Formula; Space group; Case; Theory; Substitution energy [eV]
Zr3Nb2CN4; Cm, no. 8; substitutional titanium on the niobium site (next to 3 C and 3 N), substitution level 1/6; r²SCAN+SOC; -1.04
Mo2Sb3; C2/m, no. 12; substitutional cadmium on the antimony site (site 3 of 3), substitution level 1/18; r2SCAN; 0.88